formula & space group & method & result \\
\hline
ordered Hg$_{0.5}$Zn$_{0.5}$Te & R3m, no. 160 & Stillinger-Weber (force field) & volume of the conventional unit cell (hexagonal axes, 12 atoms) 370.6 Å³ \\
Ge$_{4}$SSe$_{2}$Te & P2/m, no. 10 & PBEsol & unit cell volume (8 atoms) 175.7 Å³; volume per atom 21.96 Å³ \\
Zr3VS8 & R-3m & r2SCAN+D3(BJ) & volume of the unit cell (hexagonal axes, Z = 3) 793.9 Å³ \\
Gd$_{2}$MgO$_{4}$ & Pnma, no. 62 & r2SCAN & cell volume (28 atoms) 373.8 Å³ \\